DFT results

1. monoclinic Pb2LiNaS3 (#8): DFT (r2SCAN) calculated direct band gap 1.544 eV